{"formula": "Ti3CO", "sg": "Imm2", "xc": "r2SCAN meta-GGA", "unit cell volume [Å³]": 116.7, "number of atoms in the cell": 10}
{"formula": "Al2In6O", "sg": "Fm-3m", "xc": "r2SCAN meta-GGA", "unit cell volume (Z = 4) [Å³]": 815.7}
{"formula": "In3AgAs2Se2", "sg": "P-4m2", "xc": "HSEsol", "unit cell volume (8 atoms) [Å³]": 219.3}
{"formula": "BaSr2As2O8", "sg": "R-3m", "xc": "r2SCAN meta-GGA", "unit cell volume (hexagonal axes) [Å³]": 562.8, "number of formula units Z": 3}
{"formula": "ZnHgCaS3", "sg": "P3m1", "xc": "DFT (PBEsol)", "unit cell volume [Å³]": 148.3, "number of formula units Z": 1}
{"formula": "B2 MnNi", "xc": "MACE-MPA-0 (machine-learned potential)", "unit cell volume (2 atoms) [Å³]": 25.26}
{"formula": "Al24Pd9Mg4", "sg": "P-1", "xc": "r2SCAN meta-GGA", "unit cell volume (Z = 1) [Å³]": 617.2, "volume per atom [Å³]": 16.68}
{"formula": "WTa3S8", "sg": "Imm2", "xc": "PBE+D3(BJ)", "unit cell volume (Z = 2) [Å³]": 434.6}